monoclinic Ga₂La₄Ge₅ in P2/m; r²SCAN; average QTAIM charge of La 1.43 e; average QTAIM charge of Ga -0.59 e; average QTAIM charge of Ge -0.90 e
monoclinic Al₂Ga₂Mg in C2/c; r²SCAN; average QTAIM charge of Mg 1.54 e; average QTAIM charge of Ga -0.90 e; average QTAIM charge of Al 0.13 e